crystal; symmetry; functional; result
CoGa3; #136; rev-vdW-DF2; "unit cell volume 250.6 Å³; number of formula units Z 4"
Pb15MgO16; Cm; HSE06+D3; "cell volume V (64 atoms) 1175 Å³; volume per atom 18.36 Å³"
ZrNiAl; #189; PBE; "volume of the conventional unit cell 144.7 Å³; number of atoms in the cell 9"
Rb8Sr6Lu6SnTe7O42; #148; r2SCAN; "volume of the conventional unit cell (hexagonal axes, Z = 3) 2900 Å³; volume per atom 13.81 Å³"
Ag2AuBi; F-43m; PBE; "unit cell volume 339.8 Å³; number of formula units Z 4; volume per atom 21.23 Å³"
Sc3C4; #12; r2SCAN; "unit-cell volume (Z = 2) 169.0 Å³; volume per atom 12.07 Å³"
C11H24Cl6Tl2Te2; #2; r²SCAN+D3(BJ)-ATM; "unit cell volume 1231 Å³; number of atoms in the cell 90"
TaNb5P6; #38; PET-OMat-S (machine-learned potential); unit cell volume (Z = 2) 387.7 Å³